First-principles data

When SrBiO2Cl [Cmcm, No. 63] is calculated with PBEsol, the volume of the conventional unit cell (Z = 4) is 390.9 Å³ and the volume per atom is 19.54 Å³.
When Ag7Cu [R-3m] is calculated with PET-OMat-S (machine-learned potential), the volume of the conventional unit cell (hexagonal axes, Z = 3) is 411.3 Å³.
We ran HSE06 on TaSi3CGe3 [R3m] and found that its volume of the conventional unit cell (hexagonal axes, 24 atoms) is 454.1 Å³.
When intermetallic CaGa2 [R-3m, No. 166] is calculated with PBEsol, the volume of the conventional unit cell (hexagonal axes, 18 atoms) is 435.2 Å³ and the volume per atom is 24.18 Å³.
We ran N12 on barium tin telluride (BaSnTe) [P-6m2, No. 187] and found that its volume of the conventional unit cell (3 atoms) is 102.4 Å³.
We ran r2SCAN+rVV10 on Sb3S4I [P2_1/m, No. 11] and found that its volume of the conventional unit cell is 436.8 Å³, its number of atoms in the cell is 16 and its volume per atom is 27.30 Å³.
We ran PBE on zirconium disulfide (ZrS2) [P4_2/nmc, No. 137] and found that its volume of the conventional unit cell (6 atoms) is 125.5 Å³.
When lithium calcium nitride (LiCaN) [Pnma, No. 62] is calculated with r2SCAN, the volume of the conventional unit cell is 169.6 Å³ and the number of atoms in the cell is 12.
We ran r2SCAN-L on intermetallic Ti2AuNi3Al2 [P-4m2, No. 115] and found that its volume of the conventional unit cell is 109.1 Å³ and its number of formula units Z is 1.
We ran LDA on zirconium tantalum carbide (ZrTa2C3) [C2/c, No. 15] and found that its volume of the conventional unit cell (Z = 4) is 271.0 Å³.
When intermetallic VIr2 [P4/mmm, No. 123] is calculated with r2SCAN, the volume of the conventional unit cell is 165.2 Å³ and the number of atoms in the cell is 12.
We ran EAM (force field) on intermetallic Ti2PtAl3 [Cmmm, No. 65] (remark: doubtful: it relaxed to a cell whose proportions differ from the given one's by over 8%) and found that its volume of the conventional unit cell (12 atoms) is 197.7 Å³ and its volume per atom is 16.48 Å³.
When ordered Ga0.25Al0.75P0.75Sb0.25 [R3m, No. 160] is calculated with r2SCAN, the volume of the conventional unit cell (hexagonal axes, 24 atoms) is 539.5 Å³.
When tin iron hydride (Sn2FeH6) [Fm-3m, No. 225] is calculated with PBE, the volume of the conventional unit cell is 373.5 Å³ and the number of formula units Z is 4.
When Be3ZnSeTe3 [Pm, No. 6] is calculated with PBEsol, the volume of the conventional unit cell (Z = 1) is 177.1 Å³ and the volume per atom is 22.13 Å³.
We ran MACE-MPA-0 (machine-learned potential) on chalcopyrite zinc tin phosphide and found that its volume of the conventional unit cell is 373.8 Å³, its number of atoms in the cell is 16 and its volume per atom is 23.36 Å³.